| formula | symmetry | functional | bulk elastic modulus [GPa] |
|---|---|---|---|
| tetragonal Li$_3$UN$_3$ | I4mm | r²SCAN | 81 |
| orthorhombic CaIn$_2$S$_4$ (calcium indium sulfide) | Cccm | PET-OMat-S (machine-learned potential) | 35 |
| orthorhombic TlHCO$_2$ (thallous formate) | Pnna | r²SCAN | 13 |
| hexagonal ScZrAu$_2$Ga$_2$ | P$\bar{6}$m2 | r²SCAN | 121 |
| IrCoNi4Al6 | I4mm | r²SCAN | 190 |
| triclinic KNb$_2$Cl$_{11}$ | P$\bar{1}$ | r2SCAN+rVV10 | 13 |
| triclinic Cr(C$_3$H$_6$O)$_2$(SCN)$_2$ | P$\bar{1}$ | r2SCAN+rVV10 | 13 |
| Mn4O7 | P-1 | r2SCAN+U | 177 |